| Formula | Space group | System | Theory | Remark | ω_max(Γ) [cm⁻¹] |
|---|---|---|---|---|---|
| ScRuNiIn | F-43m | - | GGA-PBEsol | without LO-TO splitting | 238 |
| HgTl2PbBr4 (mercury thallium lead bromide) | C2/m, monoclinic | (010) in-plane biaxial strain of -0.75% | GGA-PBEsol | without LO-TO splitting | 129 |
| BaSrSnGe | Amm2 | - | HSE12s | without LO-TO splitting | 174 |
| HfZrSnSe6 (hafnium zirconium tin selenide) | R3, rhombohedral | - | r2SCAN+rVV10 | without LO-TO splitting | 240 |
| K2ThCu2S4 (potassium thorium copper sulfide) | C2/m, monoclinic | (100) in-plane biaxial strain of +1% | r²SCAN | without LO-TO splitting | 310 |
| CuCr(PO4)2 | P21/m | - | r2SCAN+U | without LO-TO splitting | 1131 |
| K2Li2TiS4 (potassium lithium titanium sulfide) | P42/mcm, tetragonal | - | r²SCAN | without LO-TO splitting | 508 |
| perovskite LuLaO3 | - | (001) in-plane biaxial strain of -1% | r²SCAN | without LO-TO splitting | 645 |
| half-Heusler CoZrAs | - | (001) in-plane biaxial strain of +2.4% | GGA-PBEsol | without LO-TO splitting | 254 |
| TiNiIrSn | I-4m2 | - | r²SCAN | doubtful: differences from other cells or methods may come from unequal k-meshes, smearings or other settings; without LO-TO splitting | 256 |
| intermetallic Cd3In | Pm-3m, cubic | (001) biaxial strain, ε_∥ = +2.4%, ε_⊥ = 0 | WC | without LO-TO splitting | 124 |
| intermetallic Ta2CrFe | Fm-3m, cubic | - | HSE06 | without LO-TO splitting | 317 |
| Sr2ThS4 (strontium thorium sulfide) | Cmmm, orthorhombic | - | GGA-PBEsol | without LO-TO splitting | 275 |
| BaNiPdP4 (barium nickel palladium phosphide) | I-4m2, tetragonal | - | SevenNet-l3i5 (machine-learned potential) | without LO-TO splitting | 446 |
| AgVF6 (silver vanadium fluoride) | C2/m, monoclinic | - | r²SCAN | has imaginary modes; without LO-TO splitting | 640 |
| Y2TeH4 | R-3m, rhombohedral | - | r²SCAN | without LO-TO splitting | 1133 |